First-principles data

PET-MAD-S 1.6+D3(BJ) (machine-learned potential) gives Ga5InSe6 in Cm a unit cell volume of 603.7 Å³ and a number of formula units Z of 2.